Computed values

tetragonal B1 Co2 La1 Sn2 (P4/mmm), fixed LaCo2Ga2B cell / GGA-PBEsol / D(E) averaged from about 0.2 eV below to about 0.2 eV above EF: 0.722 states/eV per atom / spin polarisation in the vicinity of the Fermi level: -53.77 % / largest on-site spin moment: 0.544 μB
tetragonal Mg1 Y2 (I4/mmm), (100) in-plane biaxial strain of +0.75% / r2SCAN meta-GGA / D(E) averaged from about 0.2 eV below to about 0.2 eV above EF: 1.325 states/eV per atom / Fermi-surface average of vF: 2.145 10⁵ m/s / energy difference ΔE with respect to the unstrained lattice: 0.708 meV/atom / half-trace of the in-plane stress tensor (compression negative): 0.461 GPa
hexagonal Hf6 Pb2 Rh1 (P-62m), under uniaxial strain of +1% in the [0001] direction / GGA-PBEsol / D(E) averaged from about 0.2 eV below to about 0.2 eV above EF: 0.841 states/eV per atom / σ (uniaxial, tension positive): 0.806 GPa
hexagonal Cd4 Ga1 N2 Zn1 (P-6m2) / GGA-PBEsol / D(E) averaged from about 0.2 eV below to about 0.2 eV above EF: 0.396 states/eV per atom